Compound, Symmetry, Case, Theory, Remark, Defect formation energy at mid-gap [eV]
Ag2BeGeS4, I-4, "Sr replacing Ag, Wyckoff position 2c at (0, 0.5, 0.25), growth conditions giving the defect its lowest formation energy", r²SCAN with HSE06 band edges, further charges may be stable, 1.44
CuAsO4, C2/m, "Pr replacing Cu, Δμ from equilibrium with the host's decomposition products", r²SCAN+rVV10 with HSE06 band edges, further charges may be stable, 1.86
Mg2ZnSeS2, Cmc2_1, "Mg-site vacancy, under the most favorable growth conditions for the defect", r²SCAN with HSE06 band edges, -, 1.69
Cu3P4S3Br3, Pnma, "Se replacing Br, defect on 8d at 0.2, 0.05, 0.84, atomic chemical potentials from the phases the material would decompose to", r²SCAN with HSE06 band edges, further charges may be stable, 0.81
bismuthinite (bismuth sulfide), Pnma, "interstitial H atom, under the most favorable growth conditions for the defect", r²SCAN+rVV10 with HSE06 band edges, -, 0.53
AgCd2GaS4, I-42m, "antisite Cd on the Ga sublattice, under the most favorable growth conditions for the defect", r²SCAN with HSE06 band edges, -, 0.69
GeAs2O4, P2_1/c, "Er replacing Ge, under the most favorable growth conditions for the defect", r²SCAN with HSE06 band edges, -, 1.17
Cs3Pr2PmS6, C2/m, "antisite Pr on the Cs sublattice, Wyckoff position 2a at (0, 0, 0), chemical potentials most favourable to the defect", r²SCAN+rVV10 with HSE06 band edges, further charges may be stable, -0.10
ZnTe, F-43m, "Te on Zn's site, in the growth that favours it most", r²SCAN+rVV10 with HSE06 band edges, -, 1.85
O1-nickel dioxide, -, "F replacing O, Δμ from equilibrium with the host's decomposition products", r²SCAN+rVV10 with HSE06 band edges, -, 0.91
AgInS2 (silver indium sulfide), R-3m, "interstitial Ag, under the most favorable growth conditions for the defect", r²SCAN with HSE06 band edges, -, 0.32
Nd(IO3)3 (neodymium iodate), P2_1/c, "Eu replacing Nd, Δμ from equilibrium with the host's decomposition products", r²SCAN with HSE06 band edges, -, 0.31
defect chalcopyrite zinc aluminum selenide, -, "interstitial Se, under the most favorable growth conditions for the defect", r²SCAN with HSE06 band edges, -, 2.20
HgCd2Se3, Cc, "interstitial H atom, under the most favorable growth conditions for the defect", r²SCAN+rVV10 with HSE06 band edges, -, 1.23
cesium bismuth bromide perovskite, -, "Cs-site vacancy, Wyckoff position 1a at (0, 0, 0), chemical potentials most favourable to the defect", r²SCAN+rVV10 with HSE06 band edges, further charges may be stable, 0.66
ordered SiSe1.5S0.5, Cm, "antisite Se on the S sublattice, under the most favorable growth conditions for the defect", r²SCAN+rVV10 with HSE06 band edges, -, -0.02